Computed values

Nb3Fe in Pm-3n was studied in r2SCAN meta-GGA, where its shear elastic modulus equals 74.6 GPa, its Young's modulus E equals 196 GPa, its Poisson's ratio equals 0.31, its D_calc equals 8.37 g/cc, its bulk modulus (K) equals 172 GPa and its universal anisotropy equals 0.78.
Within r2SCAN meta-GGA, tetragonal Ca₅Si₂P in I4/mcm is found to have a shear elastic modulus of 33.8 GPa, a Young's modulus E of 81.4 GPa, a Poisson's ratio of 0.20, a D_calc of 2.32 g/cc, a bulk modulus (K) of 45.0 GPa and a universal anisotropy of 0.27.
Within r2SCAN meta-GGA, Y2NiRhAl4 in Amm2 is found to have a shear elastic modulus of 53.1 GPa, a Young's modulus E of 135 GPa, a Poisson's ratio of 0.27, a D_calc of 5.07 g/cc, a bulk modulus (K) of 93.9 GPa and a universal anisotropy of 0.70.
Within r2SCAN meta-GGA, orthorhombic Na₂HgPb in Cmcm is found to have a shear elastic modulus of 11.2 GPa, a Young's modulus E of 27.9 GPa, a Poisson's ratio of 0.25, a D_calc of 6.55 g/cc, a bulk modulus (K) of 18.5 GPa and a universal anisotropy of 0.22.
Within r2SCAN meta-GGA, tetragonal CaGeN₂ in I-42d is found to have a shear elastic modulus of 55 GPa and a Young's modulus E of 144 GPa.
monoclinic Ca₄Pd₂Ag₅ in P2/m was studied in r2SCAN meta-GGA, where its shear elastic modulus equals 20.1 GPa, its Young's modulus E equals 53.8 GPa, its Poisson's ratio equals 0.34, its D_calc equals 6.03 g/cc, its bulk modulus (K) equals 54.5 GPa and its universal anisotropy equals 0.50.
monoclinic CrFe₅ in C2/m was studied in r2SCAN meta-GGA, where its shear elastic modulus equals 84.5 GPa, its Young's modulus E equals 214 GPa, its Poisson's ratio equals 0.27, its D_calc equals 7.74 g/cc, its bulk modulus (K) equals 153 GPa and its universal anisotropy equals 0.56.
Within r²SCAN+rVV10, cubic Rb₂HgAsI₆ in Fm-3m is found to have a shear elastic modulus of 7 GPa and a Young's modulus E of 19 GPa.
orthorhombic LaLuS₃ in Pnma was studied in r²SCAN+rVV10, where its shear elastic modulus equals 36 GPa and its Young's modulus E equals 92 GPa.
Within r2SCAN meta-GGA, monoclinic Sc₄GaAsTe₂ in P2/m is found to have a shear elastic modulus of 41.8 GPa, a Young's modulus E of 105 GPa, a Poisson's ratio of 0.26, a D_calc of 5.17 g/cc, a bulk modulus (K) of 71.4 GPa and a universal anisotropy of 0.82.
Within r2SCAN meta-GGA, LiY2Ti2O5S2 in Immm is found to have a shear elastic modulus of 73 GPa and a Young's modulus E of 185 GPa.
Mg2GaSbN4 in Pc was studied in r²SCAN+rVV10, where its shear elastic modulus equals 74 GPa and its Young's modulus E equals 191 GPa.